First-principles data

| Formula | Symmetry | Functional | Remark | Conventional cell volume (24 atoms) [Å³] |
|---|---|---|---|---|
| orthorhombic Sc-Co-Ga compound ScCo2Ga3 | Cmcm | SCAN+rVV10 | doubtful: the cell isn't fully relaxed | 341.4 |